formula  symmetry  functional  result
Ti3MoN4  P-6m2  LAK  cell volume V (Z = 1) 80.43 Å³
trigonal La2PI  P-3m1  r²SCAN  cell volume V 127.1 Å³; number of atoms in the cell 4; volume per atom 31.78 Å³
hexagonal CdHg  P-6m2  LDA  cell volume V 39.11 Å³; number of formula units Z 1
tetragonal CuInSiS4  I-4  PET-OMAD-S+D3(BJ) (machine-learned potential)  cell volume V (Z = 2) 283.2 Å³; volume per atom 20.23 Å³